When hexagonal Ca$_3$PdSn$_3$Ge$_2$ (space group No. 189) is calculated with r2SCAN meta-GGA, the absorption of a small sphere in water (400 to 700 nm) is 15 μm²/μm³ and the absorption of a small sphere in water (700 to 1350 nm) is 5.7 μm²/μm³. We ran r2SCAN meta-GGA on orthorhombic Sr$_3$Ru$_2$Ge$_7$ (space group No. 65) and found that its absorption of a small sphere in water (400 to 700 nm) is 19 μm²/μm³ and its absorption of a small sphere in water (700 to 1350 nm) is 6.4 μm²/μm³. We ran r2SCAN meta-GGA on tetragonal PaMn$_2$Si$_2$C (space group No. 123) and found that its absorption of a small sphere in water (400 to 700 nm) is 14 μm²/μm³ and its absorption of a small sphere in water (700 to 1350 nm) is 5.2 μm²/μm³. When trigonal BaCaMg$_2$Si$_2$ (space group No. 164) is calculated with r2SCAN meta-GGA, the absorption of a small sphere in water (400 to 700 nm) is 12 μm²/μm³ and the absorption of a small sphere in water (700 to 1350 nm) is 2.6 μm²/μm³. We ran r2SCAN meta-GGA on orthorhombic La$_3$MgNi$_3$ (space group No. 63) and found that its absorption of a small sphere in water (400 to 700 nm) is 15 μm²/μm³ and its absorption of a small sphere in water (700 to 1350 nm) is 5.1 μm²/μm³. When monoclinic V$_3$WCr (space group No. 12) is calculated with r2SCAN meta-GGA, the absorption of a small sphere in water (400 to 700 nm) is 10 μm²/μm³ and the absorption of a small sphere in water (700 to 1350 nm) is 4.6 μm²/μm³. We ran r2SCAN meta-GGA on tetragonal Cu$_2$AuZn$_2$ (space group No. 127) and found that its absorption of a small sphere in water (400 to 700 nm) is 14 μm²/μm³ and its absorption of a small sphere in water (700 to 1350 nm) is 4.1 μm²/μm³. When Sc3Zn2Al4 (space group C2/m) is calculated with r2SCAN meta-GGA, the absorption of a small sphere in water (400 to 700 nm) is 16 μm²/μm³ and the absorption of a small sphere in water (700 to 1350 nm) is 5.8 μm²/μm³. We ran r2SCAN meta-GGA on tetragonal Ta$_2$NbIn (space group No. 123) and found that its absorption of a small sphere in water (400 to 700 nm) is 11 μm²/μm³ and its absorption of a small sphere in water (700 to 1350 nm) is 3.9 μm²/μm³. When monoclinic ScNb$_5$C$_3$ (space group No. 12) is calculated with r2SCAN meta-GGA, the absorption of a small sphere in water (400 to 700 nm) is 14 μm²/μm³ and the absorption of a small sphere in water (700 to 1350 nm) is 5.6 μm²/μm³. When orthorhombic NbMo$_2$Si$_6$ (space group No. 21) is calculated with r2SCAN meta-GGA, the absorption of a small sphere in water (400 to 700 nm) is 6.9 μm²/μm³ and the absorption of a small sphere in water (700 to 1350 nm) is 1.7 μm²/μm³. We ran r2SCAN meta-GGA on Hf3RhIrCuAl3 (space group No. 174) and found that its absorption of a small sphere in water (400 to 700 nm) is 13 μm²/μm³ and its absorption of a small sphere in water (700 to 1350 nm) is 3.5 μm²/μm³. We ran r2SCAN meta-GGA on hexagonal HoMg$_2$Cu$_9$ (space group No. 194) and found that its absorption of a small sphere in water (400 to 700 nm) is 23 μm²/μm³ and its absorption of a small sphere in water (700 to 1350 nm) is 2.0 μm²/μm³. When Sc4Au5Zn (space group P4/mmm) is calculated with r2SCAN meta-GGA, the absorption of a small sphere in water (400 to 700 nm) is 24 μm²/μm³ and the absorption of a small sphere in water (700 to 1350 nm) is 7.6 μm²/μm³. We ran r2SCAN meta-GGA on Y2Al3Si (space group Pmm2) and found that its absorption of a small sphere in water (400 to 700 nm) is 14 μm²/μm³ and its absorption of a small sphere in water (700 to 1350 nm) is 4.5 μm²/μm³. When orthorhombic MgZr$_3$PdPt$_2$In$_2$ (space group No. 38) is calculated with r2SCAN meta-GGA, the absorption of a small sphere in water (400 to 700 nm) is 15 μm²/μm³ and the absorption of a small sphere in water (700 to 1350 nm) is 3.9 μm²/μm³. When tetragonal Ba$_2$MgAg$_4$Zn$_3$ (space group No. 115) is calculated with r2SCAN meta-GGA, the absorption of a small sphere in water (400 to 700 nm) is 25 μm²/μm³ and the absorption of a small sphere in water (700 to 1350 nm) is 4.3 μm²/μm³. We ran r2SCAN meta-GGA on tetragonal LaSc$_2$Rh (space group No. 123) and found that its absorption of a small sphere in water (400 to 700 nm) is 22 μm²/μm³ and its absorption of a small sphere in water (700 to 1350 nm) is 5.4 μm²/μm³. When orthorhombic Nb$_3$PdC (space group No. 63) is calculated with r2SCAN meta-GGA, the absorption of a small sphere in water (400 to 700 nm) is 14 μm²/μm³ and the absorption of a small sphere in water (700 to 1350 nm) is 4.1 μm²/μm³. When tetragonal Y$_2$AuGa$_8$ (space group No. 123) is calculated with r2SCAN meta-GGA, the absorption of a small sphere in water (400 to 700 nm) is 11 μm²/μm³ and the absorption of a small sphere in water (700 to 1350 nm) is 3.4 μm²/μm³. We ran r2SCAN meta-GGA on tetragonal ordered Ag$_3$Ga$_{0.25}$Al$_{0.75}$ (space group No. 123) and found that its absorption of a small sphere in water (400 to 700 nm) is 26 μm²/μm³ and its absorption of a small sphere in water (700 to 1350 nm) is 2.1 μm²/μm³. We ran r2SCAN meta-GGA on rhombohedral AuSn$_2$P (space group No. 160) and found that its absorption of a small sphere in water (400 to 700 nm) is 11 μm²/μm³ and its absorption of a small sphere in water (700 to 1350 nm) is 2.7 μm²/μm³. When tetragonal ordered Hf$_{0.5}$Zr$_{0.5}$Pt$_3$ (space group No. 123) is calculated with r2SCAN meta-GGA, the absorption of a small sphere in water (400 to 700 nm) is 6.6 μm²/μm³ and the absorption of a small sphere in water (700 to 1350 nm) is 1.3 μm²/μm³. When hexagonal Y$_3$Cu$_2$In$_3$ (space group No. 189) is calculated with r2SCAN meta-GGA, the absorption of a small sphere in water (400 to 700 nm) is 19 μm²/μm³ and the absorption of a small sphere in water (700 to 1350 nm) is 4.8 μm²/μm³.